Q: What does GGA-PBE give for TmV6GaGe5 in P-6m2?
A: The volume of the unit cell (13 atoms) is 202.7 Å³.

Q: What does SevenNet-0 (machine-learned potential) give for NiAg3 in Pm-3m?
A: The volume of the unit cell (Z = 1) is 64.81 Å³.

Task: estimate the GGA-PBE result for MoNiCuIr in Pmmm.
Answer: volume of the unit cell (4 atoms) 53.13 Å³ and volume per atom 13.28 Å³

Task: estimate the MACE-MPA-0 (machine-learned potential) result for NaScCuAgCl6 in R3.
Answer: volume of the unit cell (hexagonal axes) 736.1 Å³ and number of formula units Z 3